Formula, Space group, Case, Functional, Remark, Result, measured
InSbTe3, P21/m, -, r²SCAN+rVV10, -, vibrational free energy (50 K) 15 meV/atom; vibrational free energy (100 K) 7 meV/atom; vibrational free energy (200 K) -26 meV/atom; vibrational free energy (298 K) -70 meV/atom; vibrational free energy (600 K) -250 meV/atom; vibrational free energy (1000 K) -549 meV/atom, -
Li6Ni2CuN3, C2/m, -, r²SCAN+DMFT at 600 K with a fixed double counting, -, "magnetic ions' share of the states at the poorer edge of the gap by DMFT, taken as 0 if there is no gap or a wide band sets it 0.00 %", -
CuSbS, Pnma, -, r2SCAN, -, elastic constant (C11) 110 GPa; elastic constant (C12) 27.5 GPa; elastic constant (C13) 52.9 GPa; elastic constant (C22) 114 GPa; elastic constant (C23) 48.9 GPa; elastic constant (C33) 86.0 GPa, -
ScHfZrIn, P4/nmm, -, r2SCAN, -, calculated band gap 0.00 eV, -
ordered Cu2Ga0.5Al0.5, No. 12, -, r2SCAN, -, bulk modulus 144 GPa, -
Pd6ZnSi, No. 139, -, r2SCAN, -, mean Bader charge (Pd) -0.23 e; mean Bader charge (Zn) 0.62 e; mean Bader charge (Si) 0.79 e, -
MgTaRuRh, No. 216, -, r2SCAN, -, bulk modulus 214 GPa, -
PdAuIn2, No. 164, -, r2SCAN, -, nearest neighbours (Pd–Au) 2.74 Å; nearest neighbours (Pd–In) 2.76 Å, -
Cs2KLiTe2, No. 72, -, r²SCAN+rVV10, -, electron mass (along a) 0.25 m_e; electron mass (along b) 0.28 m_e; electron mass (along c) 0.32 m_e, -
TiP-type MoC, -, -, vdW-DF2, -, lattice constant a 3.091 Å; lattice constant c 10.825 Å, "a = 2.932, c = 10.97 Å (γ', TiAs type, 298 K)"
Rb3KFe2O8, No. 164, -, r²SCAN+U, -, volume 18.3 Å³/atom, -
CsCaInCl6, P312, -, r²SCAN+rVV10, -, energy above hull 41 meV/atom; cohesive energy 3.62 eV/atom; density 2.69 g/cm³, -
CoInSn2Te, No. 123, -, r²SCAN+rVV10, -, mean Bader basin volume (Co) 14.8 Å³; mean Bader basin volume (In) 21.9 Å³; mean Bader basin volume (Sn) 23.5 Å³; mean Bader basin volume (Te) 37.4 Å³, -
PaSnCl6, R-3, -, r²SCAN+rVV10, -, mean Bader basin volume (Pa) 19.7 Å³; mean Bader basin volume (Sn) 22.0 Å³; mean Bader basin volume (Cl) 32.3 Å³, -
CuAlSeS, No. 9, -, HSE06, -, calculated least direct gap 2.69 eV; calculated band gap with spin-orbit coupling 2.68 eV, -
Ag2CdSiTe4, No. 121, holes, r²SCAN+SOC, "The undoped crystal's own electrons and holes change the coefficient by 10 μV/K or more up to 10¹⁸ per cm³ at 600 K and up to 10¹⁹ at 900 K, and the second set's often at heavier doping and lower temperature too. Those values, of which some even have their sign reversed, hang on the gap, and on giving electrons and holes the same relaxation time. r2SCAN usually makes a gap too narrow. HSE06 gives these bands a gap of 0.90 eV", Seebeck coefficient at 300 K (doping 1e+18 per cm³) 388 μV/K; Seebeck coefficient at 300 K (doping 1e+19 per cm³) 221 μV/K; Seebeck coefficient at 300 K (doping 1e+20 per cm³) 109 μV/K; Seebeck coefficient at 300 K (doping 1e+21 per cm³) 52 μV/K, -